ordered BaIn0.8Ga0.2 in #123 was studied in DFT (r2SCAN), where its mean Bader charge on barium atoms equals 1.13 e, its mean Bader charge on indium atoms equals -1.13 e and its mean Bader charge on gallium atoms equals -1.17 e.
CaPtOF2 in Pmm2 was studied in DFT (r2SCAN) (remark: the magnetic order is undecided), where its maximum magnetic moment on an individual atom equals 0.37 μB, its Js equals 0.02 T and its abs(P(EF)) equals 28 %.
LiV3O8 (lithium trivanadate) in #11 was studied in hybrid DFT (HSE06), where its calculated energy band gap equals 2.97 eV.
Be3WN4 in #215 (temperature: 300) was studied in DFT (r2SCAN), where its lattice thermal conductivity κL in the c direction at 300 K from the phonon BTE with the r2SCAN functional equals 54.41 W/m-K.
C9H7FeO4 in P-1 was studied in r2SCAN+rVV10, where its electron DOS effective mass equals 10 m₀, its Nc at 300 K equals 8.3e+20 cm⁻³, its energy separation between the two lowest conduction bands equals 0.56 eV, its mh equals 19 m₀, its valence band DOS mass equals 12 m₀ and its effective density of states in the valence band at 300 K equals 1e+21 cm⁻³.
HfTi2AlN in #63 was studied in DFT (r2SCAN), where its 5d-projected local density of states at the Fermi level per eV per hafnium atom equals 0.49, its 3d-projected local density of states at the Fermi level per eV per titanium atom equals 0.74, its 3p-projected local density of states at the Fermi level per eV per aluminum atom equals 0.14 and its 2p-projected local density of states at the Fermi level per eV per nitrogen atom equals 0.038.
AgBi2RuO6 in #146 was studied in DFT (r2SCAN), where its θCW equals -347 K.
Within DFT (r2SCAN), HfZr2Zn3 in #123 is found to have a bulk modulus K of 119 GPa.
Within DFT (r2SCAN), CuScSnS3 in Pnma is found to have a mean Bader charge on copper atoms of 0.52 e, a mean Bader charge on scandium atoms of 1.83 e, a mean Bader charge on tin atoms of 1.09 e and a mean Bader charge on sulfur atoms of -1.15 e.
Within r2SCAN+rVV10, the (110) surface of Mg3As2 in Ia-3 is found to have a surface formation energy of 0.85 J m⁻².
Rb2NaCdCl5 in #36 was studied in r2SCAN+rVV10, where its formation energy from the elements equals -1.96 eV atom⁻¹.
GdYCBr2 in #156 was studied in r2SCAN+rVV10, where its mean atomic volume equals 24.0 Å³ per atom.